First-principles data

When Bi1 Co2 In1 Nb2 (I-42d, No. 122) is calculated with r2SCAN, the energy above the ground-state hull is 58 meV/atom, the cohesive energy per atom is 4.56 eV/atom, the volumetric mass density is 9.70 g/cm3 and the formation enthalpy with spin-orbit coupling is -0.034 eV/atom.
When Cs2TlRuOF5 (I4mm) is calculated with r2SCAN, the energy above the ground-state hull is 16 meV/atom, the cohesive energy per atom is 3.99 eV/atom, the volumetric mass density is 5.71 g/cm3 and the formation enthalpy with spin-orbit coupling is -2.271 eV/atom.
As measured, HIO3 (P212121) has a density of 4.629 g/cm³ (273 K) and a formation enthalpy of -238.6 kJ/mol, or -0.4946 eV/atom (298.15 K). We ran r²SCAN+rVV10 on alpha-HIO₃ and found that its energy above the ground-state hull is 0.0 meV/atom, its cohesive energy per atom is 3.00 eV/atom, its volumetric mass density is 4.89 g/cm3 and its formation enthalpy with spin-orbit coupling is -0.519 eV/atom.
We ran r²SCAN+rVV10 on C₈H₆BrNO₃ (P-1, No. 2) and found that its energy above the ground-state hull is 438 meV/atom, its cohesive energy per atom is 4.90 eV/atom and its volumetric mass density is 2.02 g/cm3.